At the r2SCAN+U and HSE06 level, SrCrVO5 [C2/c] shows an ε(0) of 11.